compound; space group; method; conventional cell volume (2 atoms) [Å³]
RhNi; P4/mmm; r2SCAN+rVV10; 24.17